DFT results

NbEuNaKO<sub>5</sub> (#129) was studied in GAM (remark: other calculations of this phase find no net moment), where its total magnetic moment per formula unit equals 6.00 μB.
triclinic Ir1 K7 O24 Sm1 Ta7 (P1) was studied in r2SCANh (remark: 4f moments left out; the magnetic order is undecided), where its net moment equals 2.0 μB/formula unit.
Within HSE, FeScC<sub>2</sub> (#129) (remark: other calculations of this phase find no net moment) is found to have a total spin moment of 2.55 μB/formula unit.
Within r²SCAN, Ir<sub>2</sub>Fr<sub>3</sub>O<sub>6</sub> (#148) is found to have a magnetic moment of 0.00 μB per formula unit.
FeDyO<sub>3</sub> orthoferrite was studied in GGA-PBEsol (remark: in its own antiferromagnetic order; 4f moments left out), where its magnetic moment equals 0.00 μB/formula unit.
Within DFT-LDA, VS<sub>2</sub> (#205) (remark: another spin order may be lower) is found to have a magnetic moment of 1.28 μB per formula unit.
Within r2SCANh, GaN (P3m1) is found to have a magnetic moment of 0.00 μB per formula unit.
Within r²SCAN, PrRu2Si2 (Fddd) (remark: 4f moments left out) is found to have a magnetic moment of 0.00 μB per formula unit.